Computed values

crystal; space group; method; absorption cross section per unit volume of a small sphere in water from 400 to 700 nm [μm²/μm³]; absorption cross section per unit volume of a small sphere in water from 700 to 1350 nm [μm²/μm³]
Mg4PdIn2; Cmmm; r2SCAN; 13; 4.2
orthorhombic Ca3MgAl; No. 63; r2SCAN; 31; 6.0
orthorhombic Sc4SnCBi; No. 63; r2SCAN; 13; 5.4
cubic YScCuAl; No. 216; r2SCAN; 18; 6.7
hexagonal AgAu3; No. 194; r2SCAN; 32; 1.0
Zr2ZnSi2; C2/m; r2SCAN; 12; 4.9
orthorhombic SrAgGa2; No. 63; r2SCAN; 19; 4.5
rhombohedral V3Ru4Si; No. 166; r2SCAN; 6.8; 2.4